Computed values

Sr<sub>2</sub>Pd<sub>2</sub>Zn<sub>3</sub> (space group C2/m), (010) surface, 10.3 Å thick film by HSEsol → work function 3.07 eV
ZrTe<sub>3</sub> (space group P2<sub>1</sub>/m), S on the Te site (S<sub>Te</sub>) (site 1 of 3), on 1 of 24 sublattice sites by rVV10 → substitution energy -0.77 eV
ilmenite-type ZnSnO<sub>3</sub> (space group R-3) by r2SCAN → largest principal value of the r2SCAN BTE lattice thermal conductivity tensor at room temperature 7.61 W/(m K)
Na2PdIBr6 (space group P1) by r²SCAN+rVV10 shifted to the HSE06 gap → long-wavelength refractive index 2.40, clamped-ion dielectric permittivity ε(∞) 5.78, refractive index at 589 nm 2.79, Δn(λ → ∞) 0.486, birefringence Δn at 589 nm 0.770, direct absorption onset at α = 1 μm⁻¹ 1.50 eV
Co2Fe0.25Zr0.75Al (space group Fm-3m), random alloy by r2SCAN → formation energy per atom -0.43 eV per atom
SrCu<sub>4</sub>Sn<sub>2</sub> (space group I4/mcm) by r²SCAN + SOC (remark: The undoped crystal's own electrons and holes change the coefficient by 10 μV/K or more up to 10²¹ per cm³ at 300 K, up to 10²¹ at 600 K and up to 10²¹ at 900 K, and the second set's often at heavier doping and lower temperature too. Those values, of which some even have their sign reversed, hang on the overlap, and on giving electrons and holes the same relaxation time. r2SCAN can close a real gap) → intrinsic thermopower at room temperature -1 μV K⁻¹, intrinsic thermopower at 600 K -2 μV K⁻¹, intrinsic thermopower at 900 K -4 μV K⁻¹
defect chalcopyrite HgAl<sub>2</sub>Se<sub>4</sub>, Al vacancy (V<sub>Al</sub>), Wyckoff position 2b at (0, 0, 0.5) by r²SCAN with HSE06 band edges (remark: further charges may be stable) → 0–0 transition energy for hole capture starting from charge state 0 1.25 eV, relaxation energy for hole capture in charge state 0 0.73 eV, vertical emission energy for radiative hole capture by the 0 state 0.52 eV, 300 K emission peak width (FWHM) for capture of a VBM hole by the 0 charge state 0.46 eV
PaTa<sub>6</sub>Cl<sub>18</sub> (space group R-3) by r²SCAN+rVV10 → absolute value of the spin moment μ<sub>S</sub> at the Pa site (SOC included) 0.86 μ_B, net spin magnetisation including spin-orbit coupling 0.93 μB per formula unit